Computed values

Ba(ClO3)2 (No. 43)
functional: DFT (r2SCAN)
largest thin-film piezoelectric coefficient e_31,f: 0.26 C/m2
maximum thin-film energy harvesting figure of merit: 1.1 GPa